Simulation summary

## AgHg4O4F (P-1)
hybrid DFT (HSE06) results
theoretical least direct gap: 2.15 eV